Calculated properties

Calculations on As₂MgZn₂ (P-3m1) (temp. 300 K) with r²SCAN yield a grain-interior phonon thermal conductivity parallel to a at 100 nm grain size of 2.2 W/m·K, a phonon thermal conductivity in the b direction inside one 100 nm grain of 2.2 W/m·K and a c-axis lattice thermal conductivity of a single 100 nm grain of 1.4 W/m·K.
With r²SCAN, we obtain for Chinese purple (BaCuSi₂O₆) (I4₁/acd) (temp. 600 K) a grain-interior phonon thermal conductivity parallel to a at 100 nm grain size of 1.8 W/m·K, a phonon thermal conductivity in the b direction inside one 100 nm grain of 1.8 W/m·K and a c-axis lattice thermal conductivity of a single 100 nm grain of 0.48 W/m·K.
With r²SCAN, we obtain for AlMnS₄Zn (Imma) (temp. 300 K) (remark: metallic, and in good metals electrons carry most of the heat; the lattice part leaves out scattering by electrons, so may be too high) a grain-interior phonon thermal conductivity parallel to a at 100 nm grain size of 4.0 W/m·K, a phonon thermal conductivity in the b direction inside one 100 nm grain of 4.4 W/m·K and a c-axis lattice thermal conductivity of a single 100 nm grain of 4.4 W/m·K.
With r²SCAN+rVV10, we obtain for ordered SnSe₀.₅S₁.₅ (Cm) (temp. 300 K) a grain-interior phonon thermal conductivity parallel to a at 100 nm grain size of 2.1 W/m·K, a phonon thermal conductivity in the b direction inside one 100 nm grain of 6.9 W/m·K and a c-axis lattice thermal conductivity of a single 100 nm grain of 6.6 W/m·K.
With r²SCAN, we obtain for N₃ScW (P2₁/m) (temp. 300 K) a grain-interior phonon thermal conductivity parallel to a at 100 nm grain size of 6.8 W/m·K, a phonon thermal conductivity in the b direction inside one 100 nm grain of 13 W/m·K and a c-axis lattice thermal conductivity of a single 100 nm grain of 5.2 W/m·K.
With r²SCAN+U, we obtain for Ga2AlVO6 (C2/c) (at 300 K) a grain-interior phonon thermal conductivity parallel to a at 100 nm grain size of 8.0 W/m·K, a phonon thermal conductivity in the b direction inside one 100 nm grain of 9.9 W/m·K and a c-axis lattice thermal conductivity of a single 100 nm grain of 13 W/m·K.
With r²SCAN, we obtain for lutetium titanate (C2/m) (temp. 300 K) a grain-interior phonon thermal conductivity parallel to a at 100 nm grain size of 4.3 W/m·K, a phonon thermal conductivity in the b direction inside one 100 nm grain of 3.4 W/m·K and a c-axis lattice thermal conductivity of a single 100 nm grain of 3.5 W/m·K.
Calculations on BaIn₂S₂Se₂ (Cccm) (temp. 600 K) with r²SCAN+rVV10 yield a grain-interior phonon thermal conductivity parallel to a at 100 nm grain size of 1.3 W/m·K, a phonon thermal conductivity in the b direction inside one 100 nm grain of 0.81 W/m·K and a c-axis lattice thermal conductivity of a single 100 nm grain of 0.77 W/m·K.
With r²SCAN, we obtain for Ag₂BaHg₂O₄ (P4/nbm) (temp. 300 K) a grain-interior phonon thermal conductivity parallel to a at 100 nm grain size of 1.1 W/m·K, a phonon thermal conductivity in the b direction inside one 100 nm grain of 1.1 W/m·K and a c-axis lattice thermal conductivity of a single 100 nm grain of 1.4 W/m·K.
Calculations on SmSnF7 (P21/c) (at 300 K) with r²SCAN yield a grain-interior phonon thermal conductivity parallel to a at 100 nm grain size of 1.6 W/m·K, a phonon thermal conductivity in the b direction inside one 100 nm grain of 1.8 W/m·K and a c-axis lattice thermal conductivity of a single 100 nm grain of 1.8 W/m·K.
With r²SCAN+rVV10, we obtain for CaSe₃Sr₂ (Immm) (temp. 300 K) a grain-interior phonon thermal conductivity parallel to a at 100 nm grain size of 6.1 W/m·K, a phonon thermal conductivity in the b direction inside one 100 nm grain of 6.3 W/m·K and a c-axis lattice thermal conductivity of a single 100 nm grain of 5.1 W/m·K.
With r²SCAN, we obtain for Au₂O₄Sr (I4₁/a) (temp. 300 K) a grain-interior phonon thermal conductivity parallel to a at 100 nm grain size of 7.4 W/m·K, a phonon thermal conductivity in the b direction inside one 100 nm grain of 7.4 W/m·K and a c-axis lattice thermal conductivity of a single 100 nm grain of 8.9 W/m·K.
With r²SCAN+rVV10, we obtain for gallium(III) selenide (I4₁md) (temp. 600 K) a grain-interior phonon thermal conductivity parallel to a at 100 nm grain size of 0.96 W/m·K, a phonon thermal conductivity in the b direction inside one 100 nm grain of 0.96 W/m·K and a c-axis lattice thermal conductivity of a single 100 nm grain of 0.71 W/m·K.
With r²SCAN, we obtain for O₁₂Sc₆Te (R-3) (temp. 300 K) a grain-interior phonon thermal conductivity parallel to a at 100 nm grain size of 4.5 W/m·K, a phonon thermal conductivity in the b direction inside one 100 nm grain of 4.5 W/m·K and a c-axis lattice thermal conductivity of a single 100 nm grain of 5.8 W/m·K.
Calculations on BaO₆PdW (P312) (temp. 300 K) with r²SCAN yield a grain-interior phonon thermal conductivity parallel to a at 100 nm grain size of 3.3 W/m·K, a phonon thermal conductivity in the b direction inside one 100 nm grain of 3.3 W/m·K and a c-axis lattice thermal conductivity of a single 100 nm grain of 2.0 W/m·K.
Calculations on AlO₆TeY (P-31c) (temp. 600 K) with r²SCAN yield a grain-interior phonon thermal conductivity parallel to a at 100 nm grain size of 4.7 W/m·K, a phonon thermal conductivity in the b direction inside one 100 nm grain of 4.7 W/m·K and a c-axis lattice thermal conductivity of a single 100 nm grain of 3.6 W/m·K.
Calculations on ordered Mg₀.₅Zn₀.₅Te (P3m1) (temp. 300 K) with r²SCAN+rVV10 yield a grain-interior phonon thermal conductivity parallel to a at 100 nm grain size of 5.0 W/m·K, a phonon thermal conductivity in the b direction inside one 100 nm grain of 5.0 W/m·K and a c-axis lattice thermal conductivity of a single 100 nm grain of 3.8 W/m·K.
With r²SCAN, we obtain for AsGdOZn (P4/nmm) (temp. 300 K) a grain-interior phonon thermal conductivity parallel to a at 100 nm grain size of 5.7 W/m·K, a phonon thermal conductivity in the b direction inside one 100 nm grain of 5.7 W/m·K and a c-axis lattice thermal conductivity of a single 100 nm grain of 1.4 W/m·K.
With r²SCAN+rVV10, we obtain for ZnSnSbP (I212121) (at 300 K) a grain-interior phonon thermal conductivity parallel to a at 100 nm grain size of 5.7 W/m·K, a phonon thermal conductivity in the b direction inside one 100 nm grain of 6.1 W/m·K and a c-axis lattice thermal conductivity of a single 100 nm grain of 4.2 W/m·K.
With r²SCAN+rVV10, we obtain for CuRb₂S₄V (Fddd) (temp. 300 K) a grain-interior phonon thermal conductivity parallel to a at 100 nm grain size of 2.1 W/m·K, a phonon thermal conductivity in the b direction inside one 100 nm grain of 0.67 W/m·K and a c-axis lattice thermal conductivity of a single 100 nm grain of 0.41 W/m·K.
Calculations on SrCaCu2F8 (I-4) (at 300 K) with r²SCAN yield a grain-interior phonon thermal conductivity parallel to a at 100 nm grain size of 1.8 W/m·K, a phonon thermal conductivity in the b direction inside one 100 nm grain of 1.8 W/m·K and a c-axis lattice thermal conductivity of a single 100 nm grain of 1.4 W/m·K.
With r²SCAN, we obtain for BeCdS₂ (I-42d) (temp. 600 K) a grain-interior phonon thermal conductivity parallel to a at 100 nm grain size of 2.3 W/m·K, a phonon thermal conductivity in the b direction inside one 100 nm grain of 2.3 W/m·K and a c-axis lattice thermal conductivity of a single 100 nm grain of 1.8 W/m·K.
Calculations on B₂K₂Se₇ (C2/c) (temp. 300 K) with r²SCAN+rVV10 yield a grain-interior phonon thermal conductivity parallel to a at 100 nm grain size of 0.76 W/m·K, a phonon thermal conductivity in the b direction inside one 100 nm grain of 0.46 W/m·K and a c-axis lattice thermal conductivity of a single 100 nm grain of 0.63 W/m·K.
With r²SCAN, we obtain for Al₃NbO₁₄Si₂Sr₃ (P321) (temp. 300 K) a grain-interior phonon thermal conductivity parallel to a at 100 nm grain size of 1.9 W/m·K, a phonon thermal conductivity in the b direction inside one 100 nm grain of 1.9 W/m·K and a c-axis lattice thermal conductivity of a single 100 nm grain of 2.8 W/m·K.
Calculations on gallium niobate (C2/m) (temp. 600 K) with r²SCAN yield a grain-interior phonon thermal conductivity parallel to a at 100 nm grain size of 2.8 W/m·K, a phonon thermal conductivity in the b direction inside one 100 nm grain of 4.5 W/m·K and a c-axis lattice thermal conductivity of a single 100 nm grain of 3.2 W/m·K.
With r²SCAN, we obtain for Dy3NiGaSe7 (P63) (at 600 K) a grain-interior phonon thermal conductivity parallel to a at 100 nm grain size of 0.48 W/m·K, a phonon thermal conductivity in the b direction inside one 100 nm grain of 0.48 W/m·K and a c-axis lattice thermal conductivity of a single 100 nm grain of 0.64 W/m·K.
Calculations on AsCa₂SbZn (P2₁/m) (temp. 300 K) with r²SCAN+rVV10 yield a grain-interior phonon thermal conductivity parallel to a at 100 nm grain size of 1.2 W/m·K, a phonon thermal conductivity in the b direction inside one 100 nm grain of 2.5 W/m·K and a c-axis lattice thermal conductivity of a single 100 nm grain of 0.96 W/m·K.
Calculations on NiO₈V₃ (P1) (temp. 300 K) with r²SCAN+U yield a grain-interior phonon thermal conductivity parallel to a at 100 nm grain size of 4.0 W/m·K, a phonon thermal conductivity in the b direction inside one 100 nm grain of 3.3 W/m·K and a c-axis lattice thermal conductivity of a single 100 nm grain of 2.9 W/m·K.
With r²SCAN+rVV10, we obtain for KNaSe (Pnma) (temp. 300 K) a grain-interior phonon thermal conductivity parallel to a at 100 nm grain size of 1.3 W/m·K, a phonon thermal conductivity in the b direction inside one 100 nm grain of 1.8 W/m·K and a c-axis lattice thermal conductivity of a single 100 nm grain of 1.4 W/m·K.
Calculations on Ni(VO)2(PO4)2 (P21/c) (at 600 K) with r²SCAN+U yield a grain-interior phonon thermal conductivity parallel to a at 100 nm grain size of 3.1 W/m·K, a phonon thermal conductivity in the b direction inside one 100 nm grain of 2.5 W/m·K and a c-axis lattice thermal conductivity of a single 100 nm grain of 2.2 W/m·K.
Calculations on AgF₆IrNi (P-31c) (temp. 600 K) with r²SCAN+U yield a grain-interior phonon thermal conductivity parallel to a at 100 nm grain size of 1.3 W/m·K, a phonon thermal conductivity in the b direction inside one 100 nm grain of 1.3 W/m·K and a c-axis lattice thermal conductivity of a single 100 nm grain of 0.52 W/m·K.
Calculations on Mn2GeO4 (Pbam) (at 300 K) with r²SCAN+U yield a grain-interior phonon thermal conductivity parallel to a at 100 nm grain size of 5.3 W/m·K, a phonon thermal conductivity in the b direction inside one 100 nm grain of 4.7 W/m·K and a c-axis lattice thermal conductivity of a single 100 nm grain of 9.2 W/m·K.